Simulation summary

At the r2SCAN level, tetragonal La₂CaS₄ in I4̄2d shows an electronic permittivity by r2SCAN of 6.70.

At the r2SCAN level, triclinic AlMg₂F₇ in P1̄ shows an electronic permittivity by r2SCAN of 1.97.